Computed values

According to PBE+D3(BJ), WVS4 [P-6m2] has a unit cell volume of 101.6 Å³ and a number of atoms in the cell of 6.